Calculated properties

Within r2SCAN+U, Mg2 Ni1 O3 in P-3m1 (remark: the magnetic order is undecided) is found to have a magnetic moment of 2.00 μB per formula unit. Cl8 Ga2 Tl1 in C2/m was studied in r2SCAN+rVV10, where its net moment equals 0.00 μB/formula unit. Within r2SCAN+rVV10, Cl4 F2 Pt1 Rb2 in I4/mmm is found to have a net magnetic moment of 0.00 μB per formula unit. Within r2SCAN+rVV10, CdBe3Te4 in Pmn21 is found to have a total spin moment per formula unit of 0.00 μB. Gd6FeCuCd in Immm was studied in r2SCAN, where its total magnetic moment equals 46.4 μB/formula unit. Within PBEsol+SOC, Co3 Fe1 Pd2 in P2/m (remark: another spin order may be lower) is found to have a net magnetic moment of 8.56 μB/formula unit. Within r2SCAN, CoPdGe in P4/nmm is found to have a total magnetic moment of 0.00 μB/formula unit. Na1 O2 Y1 in P63/mmc was studied in HSE06, where its net moment equals 0.00 μB/formula unit.